Task: estimate the r2SCAN+rVV10 result for Ag2Se in Cmc21.
Answer: cell volume (12 atoms) 242.8 Å³

Task: estimate the r2SCAN result for BaInLi₃O₄ in No. 84.
Answer: unit-cell volume (36 atoms) 461.5 Å³

Task: estimate the PET-OMat-S+D3(BJ) (machine-learned potential) result for In3GaSe3S in Pmc21.
Answer: cell volume 439.5 Å³ and number of formula units Z 2

Task: estimate the PET-MAD-S 1.6 (machine-learned potential) result for BGa₄P₅ in No. 119.
Answer: conventional cell volume (20 atoms) 365.8 Å³

Task: estimate the r2SCAN result for GeMo in No. 198.
Answer: cell volume (Z = 4) 122.8 Å³

Task: estimate the r2SCAN result for hexagonal lanthanum(III) oxide.
Answer: unit cell volume (Z = 1) 82.15 Å³

Q: What does PBEsol give for Co₂Fe₃MnSi₂ in No. 115?
A: The conventional cell volume is 84.77 Å³ and the number of formula units Z is 1.

Task: estimate the r2SCAN+rVV10 result for Hf2Zr3Sn2Sb2 in Cmcm.
Answer: cell volume V (36 atoms) 784.4 Å³